At the r2SCAN level, IrSiO<sub>4</sub> [P2<sub>1</sub>, #4] shows a cell volume (Z = 12) of 846.7 Å³ and a volume per atom of 11.76 Å³.
According to PBEsol, Ni<sub>5</sub>PdIr [Imm2, #44] has a cell volume of 163.4 Å³, a number of formula units Z of 2 and a volume per atom of 11.67 Å³.
According to r2SCAN, ZrScSi<sub>3</sub>Cl [Cmcm, #63] has a cell volume of 429.1 Å³ and a number of atoms in the cell of 24.
According to EAM (force field), MoW<sub>2</sub> [P-3m1, #164] has a cell volume (3 atoms) of 47.65 Å³.